Computed values

Q: What does r²SCAN+rVV10 give for a tetragonal dizirconium silicide (001)/D03 triiron aluminide (100) junction?
A: The work of separation is 4.62 J m-2, the shortest nearest-neighbour distance across the interface is 2.40 angstrom and the CPD is 0.30 eV.

Q: What does r²SCAN with HSE06 band edges give for titanium monosilicide in contact with silicon(111), with segregated Mg (remark: this method failed its lab check)?
A: The n-type SBH is 0.49 eV and the p-type SBH is 0.63 eV.